DFT-r2SCAN predicts that RbK₃I₄Br₂Cl₂ in P1 has a unit cell volume (12 atoms) of 488.4 Å³. DFT-PBE predicts that Y3LuO6 in R3 has a unit cell volume (hexagonal axes, Z = 3) of 434.8 Å³. vdW-DF2 predicts that Mo₂Co₃Al in Cmmm has a volume of the unit cell (12 atoms) of 160.1 Å³. DFT-r2SCAN predicts that CdInPSe in R3m has a unit-cell volume (hexagonal axes, 12 atoms) of 326.0 Å³. DFT-r2SCAN predicts that Heusler Ni₂MnSn in Fm3̄m has a cell volume (16 atoms) of 218.1 Å³. r2SCAN+rVV10 predicts that Sr₅P₂O₂ in P4₂/mbc has a unit cell volume (Z = 8) of 1732 Å³ and a volume per atom of 24.06 Å³. r2SCAN+rVV10 predicts that La₂AlSb₄ in P4̄m2 has a unit cell volume (7 atoms) of 205.3 Å³. r2SCAN+rVV10 predicts that Ga₂GeTe in I4̄2d has a cell volume of 418.2 Å³ and a number of formula units Z of 4. BEEF-vdW gives MgBi₂Te₄ in R3̄m a volume of the unit cell (hexagonal axes) of 727.0 Å³ and a number of formula units Z of 3. r2SCAN+D4 gives SbF₄ in Cm a volume of the conventional unit cell of 312.6 Å³ and a number of formula units Z of 4. DFT-r2SCAN predicts that AcMgAl3 in I-4m2 has a unit-cell volume (Z = 2) of 236.5 Å³. DFT-r2SCAN gives Li₂Zr₅O₂ in R3m a volume of the unit cell (hexagonal axes, Z = 3) of 429.8 Å³.